Within r2SCAN+rVV10, melt-quenched amorphous Sb₅₀Ga₁₂Te₃₈ (remark: a learned potential made the glass; its conductivities tend to be high) is found to have a Cahill-Pohl minimum thermal conductivity at 300 K of 0.28 W/(m K), a Cahill–Pohl κ_min in the high-temperature limit of 0.28 W/(m K), a longitudinal wave velocity of 2.48 km/s and a shear wave speed of 1.38 km/s.